compound & symmetry & functional & result \\
\hline
O$_{5}$Pb$_{3}$Ti & Pmmn & r2SCAN & volume of the conventional unit cell 301.5 Å³; number of atoms in the cell 18 \\
Co$_{3}$RhSc$_{4}$ & P4/mmm & SevenNet-l3i5 (machine-learned potential) & unit cell volume 125.9 Å³; number of atoms in the cell 8 \\
CsAs3O8 & C2/c & HSE06 & cell volume 709.4 Å³; number of formula units Z 4 \\
BK$_{2}$NaP$_{2}$ & C2/m & r2SCAN & unit-cell volume (Z = 4) 650.4 Å³ \\
Ga$_{9}$Pd$_{2}$Sc$_{3}$ & Immm & r2SCAN & volume of the unit cell (Z = 2) 467.0 Å³ \\
As$_{2}$Ga$_{2}$InSb & Imm2 & HSE06 & unit cell volume 320.2 Å³; number of formula units Z 2 \\
Br$_{2}$CdGeO$_{2}$ & Pmm2 & LDA & volume of the unit cell 108.8 Å³; number of atoms in the cell 6 \\
vanadium oxytrifluoride & P4$_{2}$nm & r²SCAN+D4 & volume of the unit cell (Z = 4) 253.4 Å³ \\
As$_{6}$Mg$_{7}$Sr$_{2}$ & R$\bar{3}$ & r2SCAN & unit cell volume (hexagonal axes, Z = 3) 1074 Å³ \\
CuIrNbRu & Pmmm & MACE-MPA-0 (machine-learned potential) & unit cell volume 57.60 Å³; number of formula units Z 1 \\
Hf$_{3}$MoN$_{6}$WZr & R3 & PBEsol & conventional cell volume (hexagonal axes) 400.9 Å³; number of atoms in the cell 36 \\
OsSeTe & Pmn2$_{1}$ & r²SCAN+rVV10 & conventional cell volume 124.3 Å³; number of atoms in the cell 6; volume per atom 20.71 Å³ \\
LaPdCuGa & R3m & PET-OMat-S (machine-learned potential) & cell volume V (hexagonal axes, 12 atoms) 246.7 Å³ \\
MoI2F6 & Fmmm & optB86b-vdW & conventional cell volume 849.2 Å³; number of atoms in the cell 36 \\
Au4SrAs2 & R-3m & r2SCAN & unit-cell volume (hexagonal axes, 21 atoms) 443.1 Å³; volume per atom 21.10 Å³ \\
Al$_{2}$Mo & Cmmm & LDA & unit cell volume 175.8 Å³; number of atoms in the cell 12; volume per atom 14.65 Å³ \\
Ag$_{2}$GaInSe$_{4}$ & I$\bar{4}$ & PBEsol & unit-cell volume 412.5 Å³; number of atoms in the cell 16 \\
zirconium phosphite & P$\bar{3}$ & r²SCAN+rVV10 & unit cell volume 135.3 Å³; number of atoms in the cell 11; volume per atom 12.30 Å³ \\
Cl$_{4}$In$_{3}$O$_{4}$V & Fmm2 & HSE06+D3(BJ) & conventional cell volume 874.3 Å³; number of formula units Z 4 \\
AlO$_{6}$PbSrTa & F$\bar{4}$3m & SevenNet-l3i5 (machine-learned potential) & cell volume V 491.4 Å³; number of formula units Z 4 \\
KMnCl4 & R-3 & r2SCAN & unit-cell volume (hexagonal axes) 1446 Å³; number of atoms in the cell 54; volume per atom 26.78 Å³ \\
BaSrTi2O6 & Fm-3m & PBE & unit cell volume (40 atoms) 507.9 Å³ \\
AlGaPSb & R3m & r2SCAN & volume of the conventional unit cell (hexagonal axes) 293.8 Å³; number of formula units Z 3; volume per atom 24.48 Å³ \\
IrMgTaZn & F$\bar{4}$3m & PET-OMAD-S (machine-learned potential) & unit cell volume 246.3 Å³; number of formula units Z 4 \\